DFT results

Within r2SCAN+rVV10, (NH4)2HPO3·H2O [P2_1/c, monoclinic] is found to have a volume of the unit cell (72 atoms) of 622.8 Å³.
Within DFT (r2SCAN), AlAu2Mg [Fm-3m, cubic] is found to have a volume of the unit cell (16 atoms) of 266.6 Å³.
Within DFT (PBEsol), YTaN2 [P63/mmc] is found to have a volume of the unit cell of 94.59 Å³ and a number of formula units Z of 2.
Within DFT (LDA), Ca2SiTe4 [I-42m] is found to have a volume of the unit cell of 509.9 Å³ and a number of atoms in the cell of 14.
Within DFT (r2SCAN), BeCd3Te4 [P3m1] is found to have a volume of the unit cell of 256.5 Å³, a number of formula units Z of 1 and a volume per atom of 32.07 Å³.
CuAu3 [P6_3/mmc, hexagonal] was studied in DFT (r2SCAN), where its volume of the unit cell equals 129.2 Å³, its number of formula units Z equals 2 and its volume per atom equals 16.15 Å³.
Within r2SCAN+rVV10, SnBa2AsP [P2_1/m, monoclinic] is found to have a volume of the unit cell (10 atoms) of 323.7 Å³ and a volume per atom of 32.37 Å³.
Within DFT (PBE), Cu3NiAl4 [R3] is found to have a volume of the unit cell (hexagonal axes, 24 atoms) of 321.2 Å³.
Within DFT (LDA), SnZrSe4 [P2/m, monoclinic] is found to have a volume of the unit cell (6 atoms) of 146.6 Å³.
FeCs3O4 [I4/mmm, tetragonal] was studied in hybrid DFT (HSE06), where its volume of the unit cell equals 373.9 Å³, its number of atoms in the cell equals 16 and its volume per atom equals 23.37 Å³.
Within DFT (PBE), Cd4TeSSe2 [Cm, monoclinic] is found to have a volume of the unit cell of 486.0 Å³, a number of formula units Z of 2 and a volume per atom of 30.38 Å³.
Ge6SnSe7 [I4/mmm] was studied in PET-OMat-S (machine-learned potential), where its volume of the unit cell equals 675.8 Å³, its number of atoms in the cell equals 28 and its volume per atom equals 24.14 Å³.